Computed values

C₁₆H₁₂Mn₃N₂O₁₆ in P1̄, triclinic by r2SCAN+rVV10 => 44 component of the elastic stiffness tensor in Voigt notation 35.1 GPa, 55 component of the elastic stiffness tensor in Voigt notation 7.4 GPa, 66 component of the elastic stiffness tensor in Voigt notation 12.2 GPa, 14 component of the elastic stiffness tensor in Voigt notation 2.9 GPa, 15 component of the elastic stiffness tensor in Voigt notation -2.0 GPa, 16 component of the elastic stiffness tensor in Voigt notation 0.8 GPa
Ag₃PSe₄(010)/Nd₂O₂Te(101) interface by r2SCAN+rVV10 => separation work 0.77 J/m^2, d_min (film–substrate) 2.25 Å, dipole-induced potential shift at the interface 1.96 eV
Mg8RhCu2 in C2/m by r2SCAN meta-GGA => position of the reflectivity dip 630 nm, reflectance at the dip minimum 67 %
inverse perovskite barium lithium hydride by r2SCAN meta-GGA => E_f -0.6 eV/atom
ScZrSn in P4/nmm, tetragonal by r2SCAN meta-GGA => Im ε_inter at ħω = 0.5 eV 37, Im ε_inter at ħω = 0.75 eV 30, Im ε_inter at ħω = 1 eV 22, Im ε_inter at ħω = 1.25 eV 21, Im ε_inter at ħω = 1.5 eV 22, Im ε_inter at ħω = 2 eV 23
Cs₂LiPuCl₆ in Fm3̄m, cubic by r2SCAN+U => energy above the convex hull 0.0 meV/atom, crystal density 4.03 g/cc
aluminum silicon oxynitride glass (Al₀.₅Si₀.₅O₁.₅N₀.₁₆₇) by r2SCAN+rVV10 (remark: a learned potential made the glass) => site-averaged Al Born charge 2.75 e, site-averaged N Born charge -2.05 e, site-averaged O Born charge -1.74 e, site-averaged Si Born charge 3.18 e
(010) CsLuCdTe₃ surface in Cmcm, orthorhombic, terminated by half a plane of Cs over 2 Te by r2SCAN+rVV10 => E_surf 0.3 J/m^2
ScMn₆Sn₆ in P6/mmm, hexagonal, isolated Cu impurity by r2SCAN meta-GGA (remark: it replaces Mn; with a chemical potential of -0.1 eV for the replaced atom) => solution energy relative to the elemental solute 0.27 eV
PuBr₂F in P6₃/mmc, hexagonal by HSE06 hybrid DFT => calculated energy gap 3.2 eV
HfSnO₄ in P4̄m2, tetragonal, at 12 GPa by MS2 => me* 0.31 mₑ
PrH₂(111)/KNdTe₂(101̄4) interface by r2SCAN+rVV10 => d_min (film–substrate) 2.40 Å, dipole-induced potential shift at the interface -0.318 eV
YTi₄Co₅ in P4/mmm, tetragonal by r2SCAN meta-GGA => 11 component of the elastic stiffness tensor in Voigt notation 242 GPa, 12 component of the elastic stiffness tensor in Voigt notation 80.6 GPa, 13 component of the elastic stiffness tensor in Voigt notation 87.6 GPa, 33 component of the elastic stiffness tensor in Voigt notation 250 GPa, 44 component of the elastic stiffness tensor in Voigt notation 71.4 GPa, 66 component of the elastic stiffness tensor in Voigt notation 81.9 GPa
Sc₂Pd₄InSn in R3̄m, rhombohedral by r2SCAN meta-GGA => G-modulus 41.6 GPa, modulus of elasticity in tension 113 GPa, ν 0.36, crystal density 8.92 g/cc, modulus of hydrostatic compression 135 GPa, universal anisotropy index A^U 1.8
HfV2SnS8 in P2/m, spins alternating (001) planes by rev-vdW-DF2 => magnetization M 0.0 μB/atom
HfZrIr₂ in Cmcm, orthorhombic by r2SCAN meta-GGA => Im ε_inter at ħω = 0.5 eV 32, Im ε_inter at ħω = 0.75 eV 26, Im ε_inter at ħω = 1 eV 34, Im ε_inter at ħω = 1.25 eV 31, Im ε_inter at ħω = 1.5 eV 25, Im ε_inter at ħω = 2 eV 21